Simulation summary

monoclinic SrGeSe2 in #14 by hybrid DFT (HSE06) → cell volume 464.6 Å³, number of formula units Z 4, volume per atom 29.04 Å³
orthorhombic TaOBr2 in #59 by vdW-DF-cx → conventional cell volume (Z = 4) 364.6 Å³
Zr2GeO6 in P-3m1 by DFT (PBE) → conventional cell volume 95.53 Å³, number of atoms in the cell 9
trigonal KAgPbF6 in #149 by AM05 → volume of the unit cell (9 atoms) 177.5 Å³
AgCuInAlTe4 in I-4 by HSE06+D3 → unit-cell volume (16 atoms) 465.6 Å³
rhombohedral Cu3Zn2 in #166 by PET-MAD-S 1.6 (machine-learned potential) → unit cell volume (hexagonal axes) 186.7 Å³, number of atoms in the cell 15
SnO in Pmn21 by vdW-DF → cell volume V (4 atoms) 88.40 Å³, volume per atom 22.10 Å³
Cs2AgBiI6 in I4/m by r2SCAN+rVV10 → unit cell volume (20 atoms) 856.8 Å³
orthorhombic Ga8GeO14 in #26 by DFT (r2SCAN) → unit cell volume (46 atoms) 587.9 Å³
monoclinic Sr2(CN2)I2 in #12 by r2SCAN+rVV10 → cell volume V 383.7 Å³, number of formula units Z 2, volume per atom 27.41 Å³
tetragonal SrCu5In in #119 by DFT (r2SCAN) → cell volume (14 atoms) 229.0 Å³, volume per atom 16.36 Å³
tetragonal WCrO4 in #113 by DFT (PBEsol) → volume of the unit cell 121.7 Å³, number of atoms in the cell 12
hexagonal Ga2AlN3 in #186 by PET-OMAD-S (machine-learned potential) → unit cell volume (12 atoms) 133.0 Å³
WSi2 in Fm-3m by PET-OMat-S (machine-learned potential) → conventional cell volume (12 atoms) 205.4 Å³, volume per atom 17.12 Å³
hexagonal RbInSiO4 in #173 by DFT (PBE) → unit-cell volume 251.6 Å³, number of atoms in the cell 14
tetragonal Zr3Te in #82 by DFT (PBEsol) → unit cell volume 709.3 Å³, number of formula units Z 8
Zn3SSe2 in P3m1 by Stillinger-Weber (force field) → unit cell volume (6 atoms) 131.1 Å³
fluorite-type PtSn2 in #225 by DFT (r2SCAN) → conventional cell volume (12 atoms) 271.6 Å³, volume per atom 22.64 Å³
monoclinic LaCrN3 in #15 by MS2 → unit cell volume 936.6 Å³, number of atoms in the cell 60
trigonal Ge2SSe3 in #164 by PBE+D3(BJ) → cell volume 258.6 Å³, number of formula units Z 2
orthorhombic mercury(II) metavanadate in #38 by SOGGA → volume of the conventional unit cell 318.8 Å³, number of formula units Z 2
cubic Cs2AgAlF6 in #225 by DFT (PBEsol) → conventional cell volume 646.0 Å³, number of formula units Z 4
rhombohedral Mo3N4 in #166 by r2SCAN+rVV10 → unit cell volume (hexagonal axes) 203.5 Å³, number of formula units Z 3, volume per atom 9.690 Å³
orthorhombic LaYIr2P2 in #44 by DFT (r2SCAN) → cell volume V (Z = 2) 236.9 Å³, volume per atom 19.74 Å³
wurtzite InN in P63mc by DFT (PBE) → unit cell volume 63.91 Å³, number of formula units Z 2
trigonal Ni2Ga2Al in #164 by DFT (r2SCAN) → unit-cell volume (Z = 1) 67.51 Å³, volume per atom 13.50 Å³
monoclinic NaZnInMoN4 in #7 by hybrid DFT (HSE06) → cell volume V 224.6 Å³, number of formula units Z 2
triclinic HfPtSe4 in #1 by MACE-MPA-0+D3(BJ) (machine-learned potential) → unit-cell volume (24 atoms) 548.9 Å³, volume per atom 22.87 Å³
Y4RuNi3 in P4/mmm by PET-OMat-S (machine-learned potential) → cell volume V (Z = 1) 155.2 Å³
SrMg3Ge2 in Pn-3m by DFT (PBEsol) → unit-cell volume 310.8 Å³, number of atoms in the cell 12, volume per atom 25.90 Å³
YAG garnet by r2SCAN+D4 → cell volume V 1720 Å³, number of atoms in the cell 160
orthorhombic SnGeSi8 in #44 by WC → volume of the unit cell (20 atoms) 438.3 Å³